Calculated properties

Calculations on RbK2LaBr6 (space group R3) (+0.5% biaxial strain in the (0001) plane) with N12-SX yield a calculated lowest direct bandgap of 5.873 eV. With r2SCAN with HSE06 band edges, we obtain for Mg on Tm's site in LaTmO3 (space group Pnma) (in the growth that favours it most) a defect formation energy at the valence band maximum (q = +1) of 1.08 eV, a defect formation energy at the valence band maximum (q = 0) of 1.80 eV and a defect formation energy at the valence band maximum (q = -1) of 2.65 eV. Calculations on Lu7Te (space group Cmcm) with r²SCAN yield an unscreened plasma frequency of 2.01 eV, an RMS Fermi velocity of 2.16 ×10⁵ m/s, a resistivity–mean free path product (ρλ) of 28.5 ×10⁻¹⁶ Ω m², a ħω_p,min of 1.12 eV, a max. plasma freq. of 3.07 eV and a ρλ along the most favorable axis of 13.0 ×10⁻¹⁶ Ω m². Calculations on Ag3BiSe4 (space group P-43m) with PET-OMAD-S (machine-learned potential) yield a lowest zone-center optical phonon frequency (negative if imaginary) of 19.46 1/cm. Calculations on electron carriers in ε-bismuth(III) oxide (space group Pccn) with HSE06 + SOC yield a peak τ-scaled power factor σS²/τ at 300 K under the constraint abs(S) ≥ 100 μV K⁻¹ of 3.6 ×10¹⁰ W/(m K² s). With r²SCAN, we obtain for ScRh3Ge (space group Pnma) a cell volume per atom of 15.2 Å³/atom. With r2SCAN+rVV10, we obtain for pyrite-type manganese ditelluride (space group Pa-3) an average vibrational frequency of the manganese atoms of 132 1/cm and an average vibrational frequency of the tellurium atoms of 102 1/cm. Calculations on the (111) surface of C10H12Br4N2Pb (space group C2/m) (ending in Br over Br and 2 H, from the bulk band edges) with HSE06 yield a VBM depth below vacuum of 6.18 eV. With r²SCAN, we obtain for YCu2Ga3 (space group P6/mmm) an unscreened free-electron (Drude) plasma energy of 5.12 eV, an unscreened plasma energy (minimum over polarisation directions) of 4.97 eV, a position of the lowest plasmon resonance of 14.60 eV, a localized surface plasmon resonance quality factor −ε1/ε2 at 633 nm of 0.18, a solar absorptance αs (opaque) of 39 % and a luminous transmittance of a 10 nm thick film of 16 %. Calculations on Sc3TaRu4 (space group I4/mmm) with r²SCAN yield a reflectance (λ = 450 nm) of 48 %, a reflectance (λ = 550 nm) of 48 %, a reflectance (λ = 633 nm) of 52 % and a reflectance (λ = 650 nm) of 52 %. With r2SCAN+rVV10, we obtain for AgPtTe4 (space group C2/m) a dNN(Pt–Te) of 2.70 Å and a dNN(Ag–Te) of 2.81 Å. With r²SCAN, we obtain for La4O2Se3 (space group C2/m) a cell volume per atom of 24.0 Å³/atom. Calculations on ordered BeSn0.5Si0.5As2 (space group I-4) (at 600 K) with r²SCAN yield an intragranular κ_lat along the a axis (grain size 100 nm) of 7.2 W/(m K), a b-axis κph within one 100 nm crystallite of 7.2 W/(m K) and a κL along c in a single 100 nm grain of 5.7 W/(m K). Calculations on Sc4AsTeSe2 (space group P2/m) with r²SCAN yield an EFG Vzz (As) of 0.19 ×10²¹ V/m², an EFG asymmetry parameter η at the As site of 0.59, a magnitude of e²qQ/h at the As site of 1.46 MHz, a highest nuclear quadrupole resonance frequency of arsenic of 0.769 MHz, an EFG Vzz (Te) of 2.76 ×10²¹ V/m² and an EFG asymmetry parameter η at the Te site of 0.12. Calculations on Cr2MnFeN (space group P4/mmm) with r²SCAN yield a net magnetization of 0.17 T and a Fermi-level spin polarization of 24 %. With r2SCAN+rVV10 with dielectric-dependent hybrid r2SCAN band edges, we obtain for the AgAlS2(103) (I-42d)/AgInS2(103) (I-42d) heterojunction (remark: not checked against measurements) a VBO (AgAlS2 relative to AgInS2) of -0.55 eV and a CBO (AgAlS2 relative to AgInS2) of 1.50 eV. Calculations on ScGaTeO6 (space group P-31c) with r²SCAN yield a bulk modulus of 178 GPa. With r2SCAN+rVV10, we obtain for LiGeTe2 (space group P-1) an elastic stiffness constant C11 of 39.8 GPa, an elastic stiffness constant C12 of 9.6 GPa, an elastic stiffness constant C13 of 11.3 GPa, an elastic stiffness constant C22 of 37.4 GPa, an elastic stiffness constant C23 of 19.0 GPa and an elastic stiffness constant C33 of 49.4 GPa. Calculations on zinc sulphide (ZnS) (space group P63mc) with HSE06 yield a high-frequency dielectric constant ε∞ of 5.14, a refractive index (RI) of 2.27, a birefringence magnitude of 0.003, a below-bandgap Fresnel reflectance of 0.150 and an electronic polarizability αe of 5.42 Å³ per formula unit. In experiments on ZnS (cubic, F-43m), the electronic permittivity is 5.1 (298 K). In experiments on ZnS (wurtzite, P63mc), the size of the birefringence is 0.004 (single crystal, at 1400 nm). In experiments on ZnS (zincblende, F-43m), the refractive index is 2.3. With r²SCAN, we obtain for the (10-11) surface plane of AlB2-type niobium diboride (space group P6/mmm) a specific surface energy of 1.81 J/m². With r²SCAN, we obtain for Sr2NiSi (space group Amm2) a dNN(Ni–Si) of 2.25 Å, a dNN(Sr–Ni) of 3.05 Å and a dNN(Sr–Si) of 3.07 Å. Calculations on NaTbS2 (space group R-3m) (at 600 K) with r²SCAN yield a frequency at 50% cumulative lattice thermal conductivity for 100 nm grains of 74 1/cm and a frequency at 90% cumulative lattice thermal conductivity for 100 nm grains of 139 1/cm. Calculations on Zn3InGa2 (space group C2/m) with r²SCAN yield an unscreened plasma frequency of 7.26 eV, an RMS Fermi velocity of 10.8 ×10⁵ m/s, a resistivity–mean free path product (ρλ) of 10.5 ×10⁻¹⁶ Ω m², a ħω_p,min of 6.31 eV, a max. plasma freq. of 7.75 eV and a ρλ along the most favorable axis of 9.38 ×10⁻¹⁶ Ω m². Calculations on a Eu dopant on a Zn site (Eu_Zn) in zinc pyroarsenate (Zn2As2O7) (space group C2/c) (site 8f at 0.16 0.32 0.17, in the growth that favours it most) with r2SCAN with HSE06 band edges yield a formation energy with the Fermi level at midgap of 0.66 eV.